First-principles data

## Cs2KMoBr4F2 (I4/mmm)
HSE results
remark: doubtful: the cell and its end members may not have kept one structure
mixing energy relative to Cs2KMoBr6 and Cs2KMoF6 in the Fm-3m structure: 17.30 meV/atom